First-principles data

Calculations on A15 Nb3Rh with PET-OMAD-S (machine-learned potential) yield a cell volume V (8 atoms) of 133.4 Å³.
Calculations on RuIr (P-6m2) with DFT-PBE yield a cell volume V (2 atoms) of 28.22 Å³ and a volume per atom of 14.11 Å³.